DFT results

At the PBEsol+DMFT at 600 K with a fixed double counting, paramagnetic level, VPdSi (space group Pnma, orthorhombic) (double counting: fixed, bands: pbesol, kelvin: 600) shows a PM-state E_gap (DMFT) of 0.0 eV, a correlation-induced mass enhancement calculated with DMFT of 1.73, a linear specific-heat coefficient γ (DMFT, per f.u.) of 9.3 mJ/(mol K²), a largest long-lived local moment along one axis in paramagnetic DMFT of 0.83 μ_B and a maximum instantaneous local moment along a single axis (DMFT) of 2.12 μ_B.
According to PBEsol+DMFT at 600 K with a fixed double counting, paramagnetic, CrFe2P3 (space group P21/c) (double counting: fixed, bands: pbesol, kelvin: 600) has a PM-state E_gap (DMFT) of 0.0 eV, a largest long-lived local moment along one axis in paramagnetic DMFT of 1.30 μ_B and a maximum instantaneous local moment along a single axis (DMFT) of 2.24 μ_B.
At the r²SCAN+DMFT at 600 K with a fixed double counting, paramagnetic level, Ta2VC2 (space group R-3m) shows a PM-state E_gap (DMFT) of 0.0 eV, a correlation-induced mass enhancement calculated with DMFT of 1.10, a linear specific-heat coefficient γ (DMFT, per f.u.) of 4.0 mJ/(mol K²), a maximum instantaneous local moment along a single axis (DMFT) of 1.73 μ_B and a largest long-lived local moment along one axis in paramagnetic DMFT of 0.06 μ_B.
At the r²SCAN+DMFT at 600 K with a fixed double counting, paramagnetic level, Ac5Rh2 (space group C2/c, monoclinic) shows a PM-state E_gap (DMFT) of 0.0 eV, a correlation-induced mass enhancement calculated with DMFT of 1.00, a linear specific-heat coefficient γ (DMFT, per f.u.) of 17.9 mJ/(mol K²), a maximum instantaneous local moment along a single axis (DMFT) of 1.11 μ_B and a largest long-lived local moment along one axis in paramagnetic DMFT of 0.00 μ_B.
At the PBEsol+DMFT at 600 K with a fixed double counting, paramagnetic level, Fe2TaSi (space group Fm-3m, cubic) (double counting: fixed, bands: pbesol, kelvin: 600) shows a PM-state E_gap (DMFT) of 0.0 eV, a correlation-induced mass enhancement calculated with DMFT of 2.10, a linear specific-heat coefficient γ (DMFT, per f.u.) of 25.0 mJ/(mol K²), a largest long-lived local moment along one axis in paramagnetic DMFT of 0.60 μ_B and a maximum instantaneous local moment along a single axis (DMFT) of 1.72 μ_B.
At the PBEsol+DMFT at 600 K, paramagnetic level, La3Mn2N6 (space group I4/mmm, tetragonal) (double counting: following, bands: pbesol, kelvin: 600) shows a PM-state E_gap (DMFT) of 0.0 eV, a largest long-lived local moment along one axis in paramagnetic DMFT of 2.14 μ_B and a maximum instantaneous local moment along a single axis (DMFT) of 2.67 μ_B.
At the PBEsol+DMFT at 600 K with a fixed double counting, paramagnetic level, La2FeNiSi2 (space group P4/nmm, tetragonal) (double counting: fixed, kelvin: 600) shows a PM-state E_gap (DMFT) of 0.0 eV, a correlation-induced mass enhancement calculated with DMFT of 1.30, a linear specific-heat coefficient γ (DMFT, per f.u.) of 14.9 mJ/(mol K²), a largest long-lived local moment along one axis in paramagnetic DMFT of 0.60 μ_B and a maximum instantaneous local moment along a single axis (DMFT) of 1.89 μ_B.
At the PBEsol+DMFT at 600 K with a fixed double counting, paramagnetic level, Zr2Fe3Si (space group P63/mmc, hexagonal) shows a PM-state E_gap (DMFT) of 0.0 eV, a correlation-induced mass enhancement calculated with DMFT of 2.51, a linear specific-heat coefficient γ (DMFT, per f.u.) of 96.2 mJ/(mol K²), a maximum instantaneous local moment along a single axis (DMFT) of 2.03 μ_B and a largest long-lived local moment along one axis in paramagnetic DMFT of 1.05 μ_B.
According to r²SCAN+DMFT at 600 K with a fixed double counting, paramagnetic, La8CoNi2 (space group Pbcm, orthorhombic) (double counting: fixed, bands: r2scan, kelvin: 600) has a PM-state E_gap (DMFT) of 0.0 eV, a correlation-induced mass enhancement calculated with DMFT of 1.00, a linear specific-heat coefficient γ (DMFT, per f.u.) of 23.7 mJ/(mol K²), a largest long-lived local moment along one axis in paramagnetic DMFT of 0.08 μ_B and a maximum instantaneous local moment along a single axis (DMFT) of 1.40 μ_B.
At the PBEsol+DMFT at 600 K with a fixed double counting, paramagnetic level, CrMn3Al2B4 (space group Pmm2) (double counting: fixed, bands: pbesol, kelvin: 600) shows a PM-state E_gap (DMFT) of 0.0 eV, a correlation-induced mass enhancement calculated with DMFT of 1.61, a linear specific-heat coefficient γ (DMFT, per f.u.) of 29.9 mJ/(mol K²), a largest long-lived local moment along one axis in paramagnetic DMFT of 0.54 μ_B and a maximum instantaneous local moment along a single axis (DMFT) of 1.90 μ_B.
According to r²SCAN+DMFT at 600 K with a fixed double counting, paramagnetic, Ti4Cr2AlC5 (space group P63/mmc, hexagonal) (double counting: fixed, bands: r2scan, kelvin: 600) has a PM-state E_gap (DMFT) of 0.0 eV, a correlation-induced mass enhancement calculated with DMFT of 1.48, a linear specific-heat coefficient γ (DMFT, per f.u.) of 18.0 mJ/(mol K²), a largest long-lived local moment along one axis in paramagnetic DMFT of 0.55 μ_B and a maximum instantaneous local moment along a single axis (DMFT) of 1.97 μ_B.
At the PBEsol+DMFT at 600 K with a fixed double counting, paramagnetic level, Ti3Fe3BeSi2 (space group P-62m) (double counting: fixed, bands: pbesol, kelvin: 600) shows a PM-state E_gap (DMFT) of 0.0 eV, a correlation-induced mass enhancement calculated with DMFT of 1.62, a linear specific-heat coefficient γ (DMFT, per f.u.) of 15.2 mJ/(mol K²), a largest long-lived local moment along one axis in paramagnetic DMFT of 0.37 μ_B and a maximum instantaneous local moment along a single axis (DMFT) of 1.80 μ_B.